Within r2SCAN, GaBa₄ON₃ (space group Pbca, no. 61) is found to have a mean Ba Bader volume of 25.5 Å³, a mean Ga Bader volume of 13.5 Å³, a mean O Bader volume of 20.3 Å³ and a mean N Bader volume of 18.5 Å³.

Within r2SCAN, calcium aluminum germanide (Ca₂Al₃Ge) (space group Pmm2, no. 25) is found to have a mean Ca Bader volume of 15.4 Å³, a mean Al Bader volume of 21.3 Å³ and a mean Ge Bader volume of 39.5 Å³.

Within r2SCAN, copper selenide (Cu₂Se₃) (space group Fdd2, no. 43) is found to have a mean Cu Bader volume of 13.9 Å³ and a mean Se Bader volume of 26.0 Å³.

Within r2SCAN, the Pd-Sn compound Pd₁₃Sn₂ (space group P1̄, no. 2) is found to have a mean Pd Bader volume of 15.5 Å³ and a mean Sn Bader volume of 15.0 Å³.

K2AmTe3O12 (space group R-3m) was studied in r2SCAN, where its mean K Bader volume equals 24.2 Å³, its mean Am Bader volume equals 15.8 Å³, its mean Te Bader volume equals 8.5 Å³ and its mean O Bader volume equals 16.1 Å³.

Within r2SCAN, Th6Mn23-type Zr6Fe23 (space group Fm-3m) is found to have a mean Zr Bader volume of 15.6 Å³ and a mean Fe Bader volume of 13.6 Å³.

platinum copper boride (Pt₂CuB₂) (space group I4/mmm, no. 139) was studied in r2SCAN, where its mean Pt Bader volume equals 17.4 Å³, its mean Cu Bader volume equals 11.2 Å³ and its mean B Bader volume equals 5.7 Å³.

Ba₄SbAsI₂ (space group P2/m, no. 10) was studied in r2SCAN+rVV10, where its mean Ba Bader volume equals 31.0 Å³, its mean Sb Bader volume equals 57.9 Å³, its mean As Bader volume equals 49.9 Å³ and its mean I Bader volume equals 57.1 Å³.